compound  symmetry  system  theory  result
ordered Cd0.25Zn0.75Te  P-43m, no. 215  missing tellurium atom, in the growth that favours it most  r2SCAN+rVV10 with HSE06 band edges  formation energy (charge +2, Fermi level at VBM) 0.60 eV; formation energy (charge +1, Fermi level at VBM) 1.71 eV; formation energy (charge 0, Fermi level at VBM) 2.07 eV; formation energy (charge -1, Fermi level at VBM) 3.71 eV; formation energy (charge -2, Fermi level at VBM) 5.12 eV; formation energy (charge -3, Fermi level at VBM) 7.70 eV
BaGe2P2  P42mc  S on P's site, in the growth that favours it most  r2SCAN with HSE06 band edges  formation energy (charge +1, Fermi level at VBM) 0.63 eV; formation energy (charge 0, Fermi level at VBM) 1.87 eV